First-principles data

compound, symmetry, method, remark, ΔEf [eV/atom]
neptunium diarsenide, P4/nmm, PET-OMat-S (machine-learned potential), -, -0.6
TiHfN, C2/m, r²SCAN, -, -1.4
GaIrRhSc, Pmmm, r²SCAN, -, -0.9
Cd2MgZnSTe3, Cm, BEEF-vdW, doubtful: it includes the strain energy of another functional's geometry, -0.6